{"formula": "tetragonal NiMn₂O₆", "sg": "#136", "xc": "r²SCAN+U", "volume of the unit cell [Å³]": 162.4, "number of atoms in the cell": 18}
{"formula": "trigonal ZnAl₂", "sg": "#164", "xc": "DFT-PBEsol", "volume of the unit cell (6 atoms) [Å³]": 93.51}
{"formula": "orthorhombic WMoN₂", "sg": "#44", "xc": "PET-OMAD-S (machine-learned potential)", "volume of the unit cell [Å³]": 79.94, "number of atoms in the cell": 8}
{"formula": "monoclinic Hg₂O", "sg": "#11", "xc": "rev-vdW-DF2", "volume of the unit cell (Z = 2) [Å³]": 137.8}
{"formula": "orthorhombic BeSiN₂", "xc": "BLYP", "volume of the unit cell [Å³]": 138.2, "number of atoms in the cell": 16}
{"formula": "tetragonal W₂CoPtNi₂", "sg": "#99", "xc": "DFT-PBEsol", "volume of the unit cell (Z = 1) [Å³]": 77.29, "volume per atom [Å³]": 12.88}
{"formula": "monoclinic W₄MoSi₁₀", "sg": "#12", "xc": "DFT-PBEsol", "volume of the unit cell (30 atoms) [Å³]": 399.9}
{"formula": "monoclinic FeNi₂", "sg": "#10", "xc": "DFT-PBEsol", "volume of the unit cell (6 atoms) [Å³]": 64.02}